Calculated properties

formula; space group; system; theory; remark; result
Ge2TeSe; No. 6; -; r2SCAN+rVV10; -; "α_s (opaque sample) 40 %; daylight transmittance of a 10 nm film 11 %; hyperbolic bandwidth 0.00 eV; avg. Im ε_inter for λ from 800 to 2500 nm 20"
BaNbO3; No. 194; -; r2SCAN + SOC; The undoped crystal's own electrons and holes change the coefficient by 10 μV/K or more up to 10¹⁹ per cm³ at 300 K, up to 10²⁰ at 600 K and up to 10²⁰ at 900 K, and the second set's often at heavier doping and lower temperature too. Those values hang on the gap, and on giving electrons and holes the same relaxation time. r2SCAN usually makes a gap too narrow. HSE06 gives these bands a gap of 0.84 eV; "Seebeck coefficient S_a of the undoped material at room temperature -210 μV/K; Seebeck coefficient S_a of the undoped material at 600 K -202 μV/K; Seebeck coefficient S_a of the undoped material at 900 K -207 μV/K; Seebeck coefficient S_c of the undoped material at room temperature 282 μV/K; Seebeck coefficient S_c of the undoped material at 600 K 234 μV/K; Seebeck coefficient S_c of the undoped material at 900 K 217 μV/K"
Ti4CoAu; No. 123; -; r²SCAN; -; μ_Co 1.22 μ_B
Nb4Co5As5; No. 82; -; r²SCAN; without LO-TO splitting; top zone-centre optical mode 304 1/cm
Y2CuAuO4; No. 187; -; r²SCAN; -; "in-plane electron effective mass m*_ab 0.50 m_0; electron effective mass along c 1.1 m_0"
Ta11NbCr4; No. 221; uniaxial strain ∥ [111]: -2%; PET-OMat-S (machine-learned potential); -; "E(ε) − E(0) 1.511 meV/atom; σ_uniaxial (tensile > 0) -1.562 GPa"
Si21.1Al11.8Y7.7O35.7N23.8 glass; -; -; r²SCAN; a learned potential made the glass; ε_s 9.49
C6H6Cl2FeN2S2; No. 15; -; r2SCAN+rVV10; -; "density of states effective mass for electrons 14 m_0; N_c at room temperature 1.3e+21 per cm³; ΔE to next CB (same spin) 0.00 eV; valence band DOS mass 21 m_0; VB effective density of states at room temperature 2.4e+21 per cm³; E(VB) − E(VB−1) in the spin channel of the valence-band maximum 0.00 eV"